First-principles data

r²SCAN+rVV10 run on SrCa₂LaTe₄ in P2/m finished: unscreened Drude plasma energy = 2.87 eV, lowest principal unscreened plasma frequency = 2.71 eV, lowest plasmon frequency = 1.09 eV, threshold photon energy ħω_ib for interband absorption = 0.78 eV, optical transparency window width ΔE above the plasmon = 0.00 eV, solar energy absorption of an opaque layer = 76 %
r2SCAN run on YSc2Ag2 in Cmcm finished: unscreened Drude plasma energy = 3.39 eV, lowest principal unscreened plasma frequency = 2.63 eV, lowest plasmon frequency = 11.48 eV, plasmonic quality factor −ε_1/ε_2 at 633 nm = 0.28, solar energy absorption of an opaque layer = 42 %, luminous transmittance of a 10 nm thick film = 40 %